DFT results

[r²SCAN] Sr4Tl3Pb [I4/mmm, No. 139]: energy above hull = 12 meV/atom, cohesive energy = 2.59 eV/atom, states at Fermi level = 0.46 per eV per atom, unenhanced Sommerfeld coefficient = 8.64 mJ/(mol K²), density = 7.15 g/cm³, formation energy with spin-orbit coupling = -0.612 eV/atom
[r²SCAN] TaNbC [C2/m, No. 12]: energy above hull = 4 meV/atom, cohesive energy = 7.98 eV/atom, states at Fermi level = 0.23 per eV per atom, unenhanced Sommerfeld coefficient = 1.62 mJ/(mol K²), density = 11.33 g/cm³, formation energy with spin-orbit coupling = -0.646 eV/atom
[r²SCAN] Sc4Pd2CuAg [R-3m, No. 166]: energy above hull = 9 meV/atom, cohesive energy = 4.46 eV/atom, states at Fermi level = 0.70 per eV per atom, unenhanced Sommerfeld coefficient = 13.20 mJ/(mol K²), density = 6.46 g/cm³
[r²SCAN] Ba5ZnGa2 [I4/mcm]: energy above hull = 31 meV/atom, cohesive energy = 2.44 eV/atom, states at Fermi level = 0.62 per eV per atom, unenhanced Sommerfeld coefficient = 11.68 mJ/(mol K²), density = 4.47 g/cm³
[r²SCAN] La2CoPdN [P4/mmm, No. 123]: energy above hull = 106 meV/atom, cohesive energy = 5.14 eV/atom, states at Fermi level = 0.35 per eV per atom, unenhanced Sommerfeld coefficient = 4.10 mJ/(mol K²), density = 7.66 g/cm³
[r²SCAN] ScNiAl2 [Cmcm]: energy above hull = 0.0 meV/atom, cohesive energy = 4.65 eV/atom, states at Fermi level = 0.40 per eV per atom, unenhanced Sommerfeld coefficient = 3.80 mJ/(mol K²), density = 4.15 g/cm³
[r²SCAN] Sr2PdO4 [I4/mmm, No. 139]: energy above hull = 50 meV/atom, cohesive energy = 4.74 eV/atom, states at Fermi level = 0.38 per eV per atom, unenhanced Sommerfeld coefficient = 6.23 mJ/(mol K²), density = 5.91 g/cm³
[r²SCAN] TaNb6Zn [Pm-3]: energy above hull = 39 meV/atom, cohesive energy = 6.01 eV/atom, states at Fermi level = 1.11 per eV per atom, unenhanced Sommerfeld coefficient = 20.96 mJ/(mol K²), density = 9.41 g/cm³, formation energy with spin-orbit coupling = -0.012 eV/atom
[r²SCAN] SrNi3Zn6 [R3m, No. 160]: energy above hull = 112 meV/atom, cohesive energy = 2.61 eV/atom, states at Fermi level = 0.33 per eV per atom, unenhanced Sommerfeld coefficient = 7.9 mJ/(mol K²), density = 7.13 g/cm³
[r²SCAN] HfCrSi2 [Pbam, No. 55]: energy above hull = 20 meV/atom, cohesive energy = 5.33 eV/atom, states at Fermi level = 0.41 per eV per atom, unenhanced Sommerfeld coefficient = 3.92 mJ/(mol K²), density = 8.21 g/cm³, formation energy with spin-orbit coupling = -0.537 eV/atom
[r²SCAN] SrFe5As3 [Cmcm, No. 63]: energy above hull = 62 meV/atom, cohesive energy = 4.07 eV/atom, states at Fermi level = 0.30 per eV per atom, unenhanced Sommerfeld coefficient = 6.39 mJ/(mol K²), density = 6.56 g/cm³
[r²SCAN] NiMnVS4 [Imma, No. 74]: energy above hull = 0.0 meV/atom, cohesive energy = 4.41 eV/atom, states at Fermi level = 0.27 per eV per atom, unenhanced Sommerfeld coefficient = 4.41 mJ/(mol K²), density = 4.14 g/cm³
[r²SCAN] Gd2Co2Br [P-6m2, No. 187]: energy above hull = 0.0 meV/atom, cohesive energy = 4.46 eV/atom, states at Fermi level = 1.09 per eV per atom, unenhanced Sommerfeld coefficient = 12.90 mJ/(mol K²), density = 7.60 g/cm³
[r²SCAN] Hf4GeN2 [Cmcm, No. 63]: energy above hull = 90 meV/atom, cohesive energy = 6.88 eV/atom, states at Fermi level = 0.37 per eV per atom, unenhanced Sommerfeld coefficient = 6.16 mJ/(mol K²), density = 12.98 g/cm³, formation energy with spin-orbit coupling = -1.329 eV/atom
[r²SCAN] ThRe4P2 [Cmmm, No. 65]: energy above hull = 0.0 meV/atom, cohesive energy = 6.77 eV/atom, states at Fermi level = 0.27 per eV per atom, unenhanced Sommerfeld coefficient = 4.55 mJ/(mol K²), density = 15.16 g/cm³, formation energy with spin-orbit coupling = -0.615 eV/atom
[r²SCAN+rVV10] Pa2Se4I [Ima2, No. 46]: energy above hull = 42 meV/atom, cohesive energy = 5.15 eV/atom, states at Fermi level = 0.28 per eV per atom, unenhanced Sommerfeld coefficient = 4.69 mJ/(mol K²), density = 7.31 g/cm³, formation energy with spin-orbit coupling = -1.448 eV/atom
[r²SCAN] Ca3MgAu2 [Immm]: energy above hull = 58 meV/atom, cohesive energy = 3.08 eV/atom, states at Fermi level = 0.56 per eV per atom, unenhanced Sommerfeld coefficient = 7.86 mJ/(mol K²), density = 5.65 g/cm³, formation energy with spin-orbit coupling = -0.617 eV/atom
[r²SCAN] ScRhSi3 [Cmmm]: energy above hull = 83 meV/atom, cohesive energy = 5.37 eV/atom, states at Fermi level = 0.39 per eV per atom, unenhanced Sommerfeld coefficient = 4.60 mJ/(mol K²), density = 4.67 g/cm³
[r²SCAN] Dy4MgRh [F-43m, No. 216]: energy above hull = 0.0 meV/atom, states at Fermi level = 0.88 per eV per atom, unenhanced Sommerfeld coefficient = 12.36 mJ/(mol K²), density = 8.10 g/cm³
[r²SCAN] HfCoRuIn [F-43m, No. 216]: energy above hull = 88 meV/atom, cohesive energy = 5.32 eV/atom, states at Fermi level = 0.14 per eV per atom, unenhanced Sommerfeld coefficient = 1.28 mJ/(mol K²), density = 11.85 g/cm³, formation energy with spin-orbit coupling = -0.377 eV/atom
[r²SCAN] YZrFe4 [F-43m, No. 216]: energy above hull = 34 meV/atom, cohesive energy = 4.82 eV/atom, states at Fermi level = 0.31 per eV per atom, unenhanced Sommerfeld coefficient = 4.44 mJ/(mol K²), density = 7.09 g/cm³
[r²SCAN] ScZrS3 [P-6c2, No. 188]: energy above hull = 83 meV/atom, cohesive energy = 5.67 eV/atom, states at Fermi level = 0.22 per eV per atom, unenhanced Sommerfeld coefficient = 2.60 mJ/(mol K²), density = 3.51 g/cm³
[r²SCAN] KRh2In9 [P6/mmm, No. 191]: energy above hull = 0.0 meV/atom, cohesive energy = 3.15 eV/atom, states at Fermi level = 0.17 per eV per atom, unenhanced Sommerfeld coefficient = 4.7 mJ/(mol K²), density = 7.20 g/cm³
[r²SCAN] MgCo6As4 [P-6m2]: energy above hull = 67 meV/atom, cohesive energy = 3.96 eV/atom, states at Fermi level = 0.31 per eV per atom, unenhanced Sommerfeld coefficient = 8.0 mJ/(mol K²), density = 7.97 g/cm³